{"formula": "orthorhombic Na₃HI₂", "sg": "Pnma, orthorhombic", "case": "gap: HSE06", "xc": "the Bethe-Salpeter equation (on r2SCAN's bands, from HSE06's gap)", "E_opt (lowest bright exciton, band gap from HSE06) [eV]": 3.95}
{"formula": "orthorhombic La-Pd-Ga compound La₂Pd₄Ga₃", "sg": "Cmce, orthorhombic", "xc": "r²SCAN", "Drude plasma frequency [eV]": 2.50, "root-mean-square Fermi velocity [×10⁵ m/s]": 2.54, "product of electrical resistivity ρ and carrier mean free path λ [×10⁻¹⁶ Ω m²]": 23.1, "minimum unscreened plasma frequency [eV]": 2.35, "maximum plasma energy ħω_p [eV]": 2.61, "ρ × λ (best axis) [×10⁻¹⁶ Ω m²]": 20.7}
{"formula": "tetragonal strontium silver tin silicide (SrAg₂SnSi)", "sg": "I4mm, tetragonal", "xc": "PBEsol", "remark": "without LO-TO splitting", "highest optical phonon frequency at Γ [cm^-1]": 294}
{"formula": "monoclinic potassium gallium iodide (KGa₃I₈)", "sg": "C2/m, monoclinic", "xc": "r2SCAN+rVV10", "calculated minimum direct band gap with spin-orbit coupling [eV]": 2.24}
{"formula": "interface of In₀.₀₆₂₅Al₀.₉₃₇₅P with AlAs₀.₄₃₇₅P₀.₅₆₂₅, coherently strained to (001)-oriented GaP", "xc": "HSE06 + SOC", "CBO (second layer − the first layer) [eV]": 0.005, "VBO (first layer − the second layer) [eV]": -0.283, "calculated band gap E_g of the first layer [eV]": 2.150, "calculated band gap E_g of the second layer [eV]": 1.872}
{"formula": "TiRhCuGa", "sg": "F-43m", "case": "-2.4% biaxial strain in the (111) plane", "xc": "HSE06", "volume [Å^3/atom]": 13}
{"formula": "orthorhombic magnesium tantalum oxide (Mg₃Ta₂O₈)", "sg": "Cmce, orthorhombic", "xc": "r²SCAN", "frequency of the highest phonon mode [cm^-1]": 892, "highest longitudinal-optic mode frequency at the Brillouin zone centre [cm^-1]": 892, "first moment of the normalized phonon density of states [cm^-1]": 390, "Θ_D from the first moment of the phonon DOS [K]": 748, "max. phononic bandgap width [cm^-1]": 135, "zero-point vibrational energy (ZPVE) [meV/atom]": 72.5}
{"formula": "tetragonal La₃O₄Te", "sg": "P4/mmm, tetragonal", "xc": "r²SCAN", "ΔE_f [eV per atom]": -3.2}
{"formula": "Heusler Pd₂HfSn", "sg": "Fm3̄m, cubic", "xc": "r²SCAN", "remark": "has imaginary modes; without LO-TO splitting", "highest optical phonon frequency at Γ [cm^-1]": 144}
{"formula": "LaRu₂ (111) (Fd3̄m) grown on TiS₂ (0001) (P3̄m1)", "xc": "r2SCAN+rVV10", "minimum distance across the interface d_min [angstrom]": 2.36, "interfacial dipole shift [eV]": -3.13}
{"formula": "C18H10Cl2N2O4", "sg": "P21/c", "xc": "r2SCAN+D3(BJ)", "longest N–X distance (X = first-shell neighbor) [angstrom]": 1.085}
{"formula": "tetragonal potassium palladium chloride (K₃PdCl₅)", "sg": "P4/mbm, tetragonal", "xc": "r2SCAN+rVV10", "electron effective mass for density of states calculations [m_e]": 8.8, "effective density of states in the conduction band at 300 K [per cm³]": 6.6e+20, "energy difference between the first and second conduction bands [eV]": 0.00, "valence-band hole effective mass [m_e]": 3.3, "density of states effective mass of holes [m_e]": 3.7, "effective density of states for holes at T = 300 K [per cm³]": 1.8e+20}